DFT results

BaZrSi₂O₇ (C2) by r2SCAN + SOC => valence-band spin splitting 17 meV, spin-splitting energy ΔE (CB) 0.00 meV, spin-splitting coefficient α for conduction electrons 0.08 eV Å